Simulation summary

[r2SCAN meta-GGA] CsFeH₃ (space group P6₃/mmc): unit cell volume = 161.5 Å³, number of atoms in the cell = 10
[DFT (PBE)] TiCrCo₂ (space group Fm3̄m): unit cell volume (Z = 4) = 200.0 Å³